Computed values

At the r²SCAN level, cubic HfNi4Pd in F-43m shows a λ at the reflectance dip of 410 nm and a minimum reflectance of the dip of 43 %.

At the r²SCAN level, hexagonal V4GaC2Sb in P-6m2 shows a λ at the reflectance dip of 620 nm and a minimum reflectance of the dip of 53 %.